DFT results

delafossite CuGaO2 (space group R-3m)
functional: HSE06
magnetic moment: 0.00 μB/formula unit

BaYO4B (space group Amm2, #38)
functional: r²SCAN
total magnetic moment per formula unit: 0.00 μB

SnSiP (space group P-3m1, #164)
functional: vdW-DF-cx
net magnetic moment: 0.00 μB per formula unit

NiFe2As (space group I-4, #82)
functional: HSE06
remark: another spin order may be lower
total magnetic moment: 5.49 μB per formula unit